NiB₄ [R3̄m] by DFT (r2SCAN) => G-modulus 172 GPa, Young modulus 422 GPa, ν 0.23, mass per unit volume 4.65 g/cc, B 252 GPa, elastic anisotropy index Aᵁ 0.30
MgNi₂Sn [P6₃/mmc] by DFT (r2SCAN) => G-modulus 61.3 GPa, Young modulus 158 GPa, ν 0.29, mass per unit volume 7.28 g/cc, B 122 GPa, elastic anisotropy index Aᵁ 0.41
Ba₂MgIn₃Ge₄ [P4̄m2] by DFT (r2SCAN) => G-modulus 18.0 GPa, Young modulus 47.9 GPa, ν 0.33, mass per unit volume 5.84 g/cc, B 47.8 GPa, elastic anisotropy index Aᵁ 1.7
UNiGa5 [P4/mmm] by DFT (r2SCAN) => G-modulus 65.6 GPa, Young modulus 162 GPa, ν 0.23, mass per unit volume 8.86 g/cc, B 102 GPa, elastic anisotropy index Aᵁ 0.03
U₄Ir₇Be₆ [Im3̄m] by DFT (r2SCAN) => G-modulus 58 GPa, Young modulus 155 GPa
Sc₃RuIn [Fmmm] by DFT (r2SCAN) => G-modulus 16.8 GPa, Young modulus 47.0 GPa, ν 0.40, mass per unit volume 5.47 g/cc, B 75.9 GPa, elastic anisotropy index Aᵁ 18
Sn₂Te₃ [R3̄m] by r2SCAN+rVV10 => G-modulus 9 GPa, Young modulus 24 GPa
SnN2F4 [P-1] by r2SCAN+rVV10 => G-modulus 9.6 GPa, Young modulus 24.5 GPa, ν 0.28, mass per unit volume 3.38 g/cc, B 11.7 GPa, elastic anisotropy index Aᵁ 13
Cs₂CaMgAs₂ [P4̄m2] by r2SCAN+rVV10 => G-modulus 14.8 GPa, Young modulus 37.2 GPa, ν 0.26, mass per unit volume 4.01 g/cc, B 25.1 GPa, elastic anisotropy index Aᵁ 0.86
Ca₃Mg₄Si₄ [Immm] by DFT (r2SCAN) => G-modulus 44.1 GPa, Young modulus 105 GPa, ν 0.19, mass per unit volume 2.27 g/cc, B 55.2 GPa, elastic anisotropy index Aᵁ 0.32
RbSb₂Se₄ [P1̄] by r2SCAN+rVV10 => G-modulus 12 GPa, Young modulus 30 GPa
SrMg₂ZnSi [I4mm] by DFT (r2SCAN) => G-modulus 39.3 GPa, Young modulus 92.9 GPa, ν 0.18, mass per unit volume 3.30 g/cc, B 48.8 GPa, elastic anisotropy index Aᵁ 0.02
RbRhP [P4/nmm] by DFT (r2SCAN) => G-modulus 12 GPa, Young modulus 31 GPa
La₅Ge₆ [Cmmm] by DFT (r2SCAN) => G-modulus 36.4 GPa, Young modulus 92.7 GPa, ν 0.27, mass per unit volume 6.52 g/cc, B 67.9 GPa, elastic anisotropy index Aᵁ 1.1
Ba₃Ga₄ [Immm] by DFT (r2SCAN) => G-modulus 14.2 GPa, Young modulus 36.3 GPa, ν 0.28, mass per unit volume 5.01 g/cc, B 27.0 GPa
Nb6PtSb [Pm-3] by DFT (r2SCAN) => G-modulus 64.9 GPa, Young modulus 174 GPa, ν 0.34, mass per unit volume 10.2 g/cc, B 184 GPa